Formula; Space group; Functional; ρλ along the worst axis [×10⁻¹⁶ Ω m²]
tetragonal AuAgY₂; P4/mmm; r2SCAN; 13.2